Computed values

HSE06 hybrid DFT gives the $\mathrm{N_{i}}$ defect in amorphous aluminum-oxygen (40 at.% Al and 60 at.% O) (avg. over sites) (remark: this method failed its lab check; a learned potential made the glass) an effective correlation energy U (charge 0) of 1.04 eV, an effective correlation energy U (charge -1) of 0.46 eV and an effective correlation energy U (charge -2) of 0.28 eV.

HSE06 hybrid DFT predicts that the $\mathrm{Cl_{O}}$ defect in amorphous hafnium-oxygen (33.3 at.% Hf and 66.7 at.% O) (avg. over sites) (remark: this method failed its lab check; a learned potential made the glass; only 3 of 6 sites gave a value) has an effective correlation energy U (charge 0) of -0.08 eV.

HSE06 hybrid DFT gives the $\mathrm{Ge_{Si}}$ defect in amorphous hafnium-silicon-oxygen (16.7 at.% Hf, 16.7 at.% Si and 66.7 at.% O) (avg. over sites) (remark: this method failed its lab check; a learned potential made the glass) an effective correlation energy U (charge -1) of -1.70 eV.

HSE06 hybrid DFT gives H on O's site in amorphous LaAlO3 (mean over sites) (remark: this method failed its lab check; a learned potential made the glass; only 3 of 6 sites gave a value) an effective correlation energy U (charge 0) of -0.52 eV.

HSE06 hybrid DFT predicts that holes trapped by the film itself in amorphous tantalum-oxygen (28.6 at.% Ta and 71.4 at.% O) (avg. over sites) (remark: this method failed its lab check; a learned potential made the glass) has an effective correlation energy U (charge +1) of -0.87 eV.

HSE06 hybrid DFT predicts that the $\mathrm{Ge_{In}}$ defect in amorphous indium-oxygen (40 at.% In and 60 at.% O) (avg. over sites) (remark: this method failed its lab check; a learned potential made the glass; only 1 of 6 sites gave a value) has an effective correlation energy U (charge 0) of -1.17 eV.

HSE06 hybrid DFT gives the $\mathrm{C_{Si}}$ defect in amorphous zirconium-silicon-oxygen (16.7 at.% Zr, 16.7 at.% Si and 66.7 at.% O) (avg. over sites) (remark: this method failed its lab check; a learned potential made the glass; only 3 of 6 sites gave a value) an effective correlation energy U (charge -1) of -1.91 eV.

HSE06 hybrid DFT predicts that the $\mathrm{Au_{Ti}}$ defect in amorphous titanium-oxygen (33.3 at.% Ti and 66.7 at.% O) (avg. over sites) (remark: this method failed its lab check; a learned potential made the glass; only 2 of 6 sites gave a value) has an effective correlation energy U (charge -1) of 1.76 eV.

HSE06 hybrid DFT predicts that the $\mathrm{Sb_{Ge}}$ defect in amorphous germanium-oxygen (33.3 at.% Ge and 66.7 at.% O) (avg. over sites) (remark: this method failed its lab check; a learned potential made the glass) has an effective correlation energy U (charge 0) of -0.11 eV.

HSE06 hybrid DFT predicts that the $\mathrm{H_{N}}$ defect in amorphous silicon-nitrogen-oxygen (40 at.% Si, 40 at.% N and 20 at.% O) (avg. over sites) (remark: this method failed its lab check in oxides; a learned potential made the glass) has an effective correlation energy U (charge +1) of -0.09 eV and an effective correlation energy U (charge 0) of 2.88 eV.